Computed values

Calculations on Ti₄SnN₃ in No. 194 with DFT (r2SCAN) yield a ΔE_f of -1.55 eV per atom. With hybrid DFT (HSE06), we obtain for BaSrAuAs in No. 216 a computed E_gap of 0.85 eV. With DFT (r2SCAN), we obtain for TiGa₂ in No. 141 a phonon energy at 50% accumulation of the 77 K electrical resistivity of 18 meV. With DFT (r2SCAN), we obtain for Y6MoO12 in R-3 (at 300 K) a size of cubic forces relative to harmonic forces in per cent for classical thermal motion of 15, a percentage share of four-phonon interactions in the scattering of heat-conducting phonons of 10 and a percentage contribution of tunneling to thermal conductivity of 15. With DFT (r2SCAN), we obtain for MgAg₂Zn₂Ga₂ in No. 12 an Ag 4d electron count per atom (filled states) of 9.8, an occupied Ag 4d band center relative to the Fermi level of -5.57 eV, a Zn 3d electron count per atom (filled states) of 10, an occupied Zn 3d band center relative to the Fermi level of -7.85 eV, a Ga 4s electron count per atom (filled states) of 1.6 and an occupied Ga 4s band center relative to the Fermi level of -6.22 eV. Calculations on Rh₃PdPt₄ in No. 139 with DFT (r2SCAN) yield a mean-field estimate of the ordering temperature of 534 K. With DFT-PBEsol, we obtain for SrMgYWO₆ in No. 8 a ΔE_f of -2.73 eV per atom. Calculations on Cu₄SnGeS₆ in No. 8 with optPBE-vdW yield a ΔE_f of -0.43 eV per atom. With DFT (r2SCAN), we obtain for LaCo₂BC in No. 63 a B 2p electron count per atom (filled states) of 2.5, an occupied B 2p band center relative to the Fermi level of -2.82 eV, a C 2p electron count per atom (filled states) of 3.1 and an occupied C 2p band center relative to the Fermi level of -3.74 eV. Calculations on corundum-type dicobalt trioxide with r2SCAN+U yield a volume of 8.5 Å3/atom. Calculations on La₃FeSb in No. 99 with hybrid DFT (HSE06) yield a lowest Γ-point phonon frequency excluding acoustic modes (imaginary reported as negative) of 63.73 1/cm. With DFT (r2SCAN), we obtain for Pd₃Ag₄ in No. 71 a plasma frequency ω_p of 6.15 eV, a root mean square (RMS) electron velocity on the Fermi surface of 7.86 ×10⁵ m/s, a bulk resistivity × electron mean free path of 12.2 ×10⁻¹⁶ Ω m², an ω_p,min of 5.27 eV, a plasma frequency along the direction where it is highest of 6.82 eV and an electrical resistivity times electron mean free path (ρ·λ) for transport along the best axis of 8.81 ×10⁻¹⁶ Ω m². Experimentally, SrTb2S4 (Pnma) has a density of 5.16 g/cm³ (CaFe2O4 type, X-ray density). Calculations on SrTb2S4 in Pnma with DFT (r2SCAN) (remark: 4f levels left out) yield a ΔE_hull of 0.0 meV atom⁻¹ and a theoretical density of 5.11 g/cm³. With r2SCAN+rVV10, we obtain for CdGa₂Se₂S₂ in No. 5 a conduction-band density-of-states effective mass of 0.21 m_0, an effective density of states in the conduction band at 300 K of 2.3e+18 cm⁻³, an energy of the next conduction band above the lowest one of 1.15 eV, a hole effective mass m_h* of 0.88 m_0, a density of states effective mass of holes of 0.96 m_0 and a valence band effective density of states N_v at 300 K of 2.4e+19 cm⁻³. With DFT (r2SCAN), we obtain for Bi₃Ir₃O₁₁ in No. 201 a ΔE_f of -1.10 eV per atom. With DFT (r2SCAN), we obtain for LiIr₃ in No. 44 a distance between the nearest lithium and iridium atoms of 2.58 Å. With r2SCAN with HSE06 band edges, we obtain for the point defect V_{Si} in tetragonal silicon(IV) sulfide (remark: further charges may be stable) a (0/+2) transition level above the valence band of 0.98 eV, a (0/+2) transition level below the conduction band of 3.22 eV, a (−1/0) acceptor level above the valence band of 2.62 eV, a (−1/0) acceptor level below the conduction band of 1.58 eV, a (−2/−1) double acceptor level above the valence band of 2.70 eV and a (−2/−1) double acceptor level below the conduction band of 1.50 eV. With hybrid DFT (HSE06), we obtain for the point defect Zn_{Cu} in Cu₂WO₄ in No. 2 (Wyck. 2i, x/a = 0.22, y/b = 0.7, z/c = 0.4) a (0/+1) donor level above the valence band of 1.58 eV, a (0/+1) donor level below the conduction band of 0.75 eV, a (−1/0) acceptor level above the valence band of 2.32 eV and a (−1/0) acceptor level below the conduction band of 0.01 eV. Calculations on P4̄2₁m AgYTe₂(100) covered by Fm3̄m KBr(100) with r2SCAN+rVV10 yield a work of interfacial separation of 0.146 J/m², a minimum atom–atom distance between film and substrate of 3.46 Å and a dipole-induced potential shift at the interface of -0.208 eV. Calculations on Ba₃SrS₄ in No. 65 with r2SCAN+rVV10 yield an elastic modulus c44 of 20.2 GPa, an elastic modulus c55 of 46.0 GPa and an elastic modulus c66 of 20.3 GPa. Calculations on BaGd2NiO5 in Immm (at 300 K) with r2SCAN+U yield a median phonon mean free path for heat conduction of 8.1 nm, a thermal-conductivity-weighted median phonon group velocity of 2.4 km/s and a median relaxation time of heat-carrying phonons of 3.3 ps. Calculations on HfNb₅N₆ in No. 187 with hybrid DFT (HSE06) (remark: doubtful: it includes the strain energy of another functional's geometry) yield a ΔE_f of -1.32 eV per atom. With DFT (r2SCAN), we obtain for Ruddlesden-Popper Ca₄Ti₃O₁₀ (calculated at 300 K) a wavenumber below which modes carry 50% of the heat in a polycrystal with 100 nm grains of 103 1/cm and a wavenumber below which modes carry 90% of the heat in a polycrystal with 100 nm grains of 372 1/cm. Calculations on Rb₂Sc₂PaTe₆ in No. 12 with hybrid DFT (HSE06) yield a computed E_gap of 1.69 eV.